When Ag$_3$NiNbO$_5$ (space group P$\bar{1}$, #2) is calculated with r2SCAN+U, the energy of formation is -1.40 eV/atom.

We ran r2SCAN on the random-alloy phase of Hf$_{0.524}$Y$_{0.476}$NiAl (space group P$\bar{6}$2m, #189) and found that its energy of formation is -0.62 eV/atom.

When V$_5$WSi$_2$ (space group P$\bar{4}$, #81) is calculated with r2SCAN, the energy of formation is -0.35 eV/atom.

We ran r2SCAN on Na$_4$Pt$_3$O$_8$ (space group R$\bar{3}$m, #166) and found that its energy of formation is -1.15 eV/atom.

We ran r2SCAN on SrMgRhZn$_2$ (space group P4/mmm, #123) and found that its energy of formation is -0.30 eV/atom.

When Y$_4$CoRh (space group C2/c, #15) is calculated with r2SCAN, the energy of formation is -0.32 eV/atom.

We ran r2SCAN on Sr$_3$Pt$_2$In$_2$ (space group Pbcm, #57) and found that its energy of formation is -0.81 eV/atom.

We ran r2SCAN on BaIrZnAl2 (space group P4/mmm) and found that its energy of formation is -0.54 eV/atom.

We ran r2SCAN+rVV10 on WBi (space group P2/m) and found that its energy of formation is 0.06 eV/atom.

When NbRh$_5$Si (space group P4/mmm, #123) is calculated with r2SCAN, the energy of formation is -0.62 eV/atom.

We ran r2SCAN on Sr2LaMg9 (space group R-3m) and found that its energy of formation is -0.08 eV/atom.

When 2H-TaTe$_2$ is calculated with LDA (remark: doubtful: it includes the strain energy of another functional's geometry), the energy of formation is -0.30 eV/atom.

We ran AM05 on Fe3PdPtNi7 (space group Pmmm) (remark: doubtful: it includes the strain energy of another functional's geometry) and found that its energy of formation is -0.06 eV/atom.

We ran r2SCAN on SrCaNi2Sn2Ge4 (space group Amm2) (1 + 1 superlattice) and found that its energy of formation is -0.40 eV/atom.

We ran LDA on LuZrF$_6$ (space group Fm$\bar{3}$m, #225) and found that its energy of formation is -3.82 eV/atom.

We ran PET-OMAD-S (machine-learned potential) on Mg$_3$Pb$_3$Se$_5$Te (space group P3m1, #156) and found that its energy of formation is -0.70 eV/atom.